Computed values

r²SCAN run on orthorhombic InCm2SbO7 (No. 74) finished: volume of the conventional unit cell (44 atoms) = 597.5 Å³, volume per atom = 13.58 Å³
r²SCAN+rVV10 run on tetragonal Li2CaAs2 (No. 139) finished: unit cell volume = 188.8 Å³, number of atoms in the cell = 10
r²SCAN run on AlPO4 (I-43m) finished: unit cell volume (Z = 8) = 1003 Å³
r²SCAN run on monoclinic Sc2Ta3Ge4 (No. 14) finished: volume of the unit cell = 313.6 Å³, number of atoms in the cell = 18
PBE run on Heusler Co2MnSb finished: cell volume (16 atoms) = 217.9 Å³
vdW-DF3-opt2 run on rhombohedral Lu2OsI2 (No. 166) finished: unit cell volume (hexagonal axes, Z = 3) = 437.2 Å³, volume per atom = 29.15 Å³
PBEsol run on tetragonal TiVO4 (No. 113) finished: unit cell volume = 120.0 Å³, number of formula units Z = 2, volume per atom = 9.998 Å³
r²SCAN run on tetragonal MgZrNi2 (No. 123) finished: volume of the unit cell = 60.18 Å³, number of formula units Z = 1, volume per atom = 15.05 Å³